Calculated properties

With r2SCAN, we obtain for rhombohedral CaY2Cu2Al7 (space group R-3m, rhombohedral) a CIELAB lightness L* of 82, a color coordinate a* of -1, a b* coordinate in CIELAB colour space of 1 and a C*ab of 1.